When Ni<sub>2</sub>La<sub>3</sub>Ge<sub>2</sub> [No. 71] is calculated with SevenNet-l3i5 (machine-learned potential), the conventional cell volume is 333.9 Å³ and the number of formula units Z is 2.
When YGa2 [P6/mmm] is calculated with PET-OMAD-S (machine-learned potential), the volume of the conventional unit cell is 60.53 Å³ and the number of atoms in the cell is 3.
We ran DFT-PBE on C15 Ir<sub>2</sub>Zr and found that its conventional cell volume is 408.2 Å³, its number of atoms in the cell is 24 and its volume per atom is 17.01 Å³.
We ran DFT-r2SCAN on double perovskite MoFeBa<sub>2</sub>O<sub>6</sub> [No. 225] and found that its volume of the unit cell is 525.3 Å³ and its number of atoms in the cell is 40.